First-principles data

Within r²SCAN, KMgBO3 (P213) is found to have an EFG V_zz (O) of 3.96 ×10²¹ V/m², a η of the EFG at O of 0.83, an absolute value of the nuclear quadrupole coupling constant of oxygen of 2.45 MHz and a position of the highest-frequency peak in the oxygen NQR spectrum of 0.666 MHz. Within r²SCAN, Sr2Pt7Ga12 (P-6) is found to have a Sr 4d partial density of states at the Fermi level per eV per Sr atom of 0.22, a Pt 5d partial density of states at the Fermi level per eV per Pt atom of 0.18, a Ga 4s partial density of states at the Fermi level per eV per Ga atom of 0.037 and a Ga 4p partial density of states at the Fermi level per eV per Ga atom of 0.27. Within r²SCAN, Al₃Ti₂₀Si₉ (Pm) is found to have a Ti 3d electron count per atom (filled states) of 2.9, a band center ε_3d − E_F of occupied Ti states of -1.52 eV, an Al 3p electron count per atom (filled states) of 2.6, a band center ε_3p − E_F of occupied Al states of -2.18 eV, a Si 3p electron count per atom (filled states) of 3.2 and a band center ε_3p − E_F of occupied Si states of -2.98 eV. Within r²SCAN, orthorhombic potassium cadmium fluoride is found to have a ΔE(VB1–VB2) of 0.00 eV. Within r2SCAN+U+rVV10, RhCuKBr₆ (C2) is found to have a volume magnetization μ_0M of 0.044 T. V₅TlSe₈ (Cm) was studied in r2SCAN+SOC, where its magnetization due to electron spin equals 0.39 T. Within r²SCAN, Ga₄Rh₅Cr (Pmmm) is found to have a net spin moment of 0.0 μ_B/atom. Within HSE, the Ag 3d5/2 core level of BaAgAs (P63/mmc) is found to have a core-level-to-VBM binding energy difference of 366.88 eV.